Simulation summary

When Ruddlesden–Popper Li2SrNb2O7 (I4/mmm, No. 139) is calculated with PET-MAD-S 1.6 (machine-learned potential), the unit cell volume (Z = 2) is 281.1 Å³ and the volume per atom is 11.71 Å³.